- Pb2B2S5 in P41212, no. 92: DFT (r2SCAN) ΔH_f -0.60 eV atom⁻¹
- ordered Mg0.5Zn0.5Se in R-3m, no. 166: WC ΔH_f -0.87 eV atom⁻¹
- MnFe7 in Im-3m: DFT (r2SCAN) ΔH_f 0.06 eV atom⁻¹
- NbFeSb in F-43m, no. 216: hybrid DFT (HSE06) ΔH_f -0.03 eV atom⁻¹
- NaMnI3 in P21/m, no. 11: r2SCAN+U+rVV10 ΔH_f -1.06 eV atom⁻¹
- IrV3O9 in C2/c, no. 15: r2SCAN+U ΔH_f -2.03 eV atom⁻¹
- W3Fe in Cmmm, no. 65: DFT-PBEsol ΔH_f 0.09 eV atom⁻¹
- Sr2ZrNbO6 in I4/m, no. 87: DFT (r2SCAN) ΔH_f -3.31 eV atom⁻¹
- ordered Sc0.5In0.5N in C2/m, no. 12: BLYP (remark: doubtful: it includes the strain energy of another functional's geometry) ΔH_f -0.87 eV atom⁻¹
- KLaP2S6 in P21/c, no. 14: r2SCAN+rVV10 ΔH_f -1.21 eV atom⁻¹
- Y8Ta8Pt48O in I4mm, no spin: DFT (r2SCAN) ΔH_f -0.86 eV atom⁻¹
- ordered Ba0.5Sr0.5Ge in Pmc21, no. 26: PET-MAD-S 1.6 (machine-learned potential) ΔH_f -0.71 eV atom⁻¹